Calculated properties

a search for hops corrected in HSE06 (with a learned potential, which alone relaxed some or all structures) predicts that rhombohedral In$_3$CrF$_6$ in R$\bar{3}$ (remark: here with no correction for the supercell's size) has a HSE06 hybrid-functional diffusion barrier of fluorine vacancies along the easiest route of 0.845 eV.